Simulation summary

rSCAN predicts that bcc vanadium has a cell volume V (2 atoms) of 26.63 Å³.

r2SCAN+rVV10 gives gamma-magnesium silver antimonide a unit-cell volume of 272.5 Å³ and a number of atoms in the cell of 12.